Calculated properties

We ran r2SCAN meta-GGA on AlIrF6 [R-3] and found that its wavenumber of the highest-lying longitudinal polar phonon is 732 cm^-1.
When Ca₂ZnP₂ [Cmc2₁] is calculated with r2SCAN meta-GGA, the wavenumber of the highest-lying longitudinal polar phonon is 353 cm^-1.
When Tl₃AsSe₃ [R3m] is calculated with r2SCAN and r2SCAN+rVV10, the wavenumber of the highest-lying longitudinal polar phonon is 246 cm^-1.
When HfV₂O₆ [C2/m] is calculated with r2SCAN+U and HSE06, the wavenumber of the highest-lying longitudinal polar phonon is 1060 cm^-1.